compound; symmetry; method; result
Cs6Ta5ReOCl4F30; P1, triclinic; the Bethe-Salpeter equation (on r2SCAN's bands); "BSE-calculated electron–hole binding energy of the lowest-lying spin-singlet exciton 3.126 eV; energy spacing from the lowest singlet exciton (S1) to the first nondark one 2727 meV; exciton singlet–triplet splitting 588.6 meV"
K2SrCr2O8; R-3m, rhombohedral; the Bethe-Salpeter equation (on r2SCAN's bands); "BSE-calculated electron–hole binding energy of the lowest-lying spin-singlet exciton 2.677 eV; energy of the first bright exciton relative to the lowest singlet exciton 354 meV; energy spacing from the lowest singlet exciton (S1) to the first nondark one 354 meV; exciton singlet–triplet splitting 462.7 meV"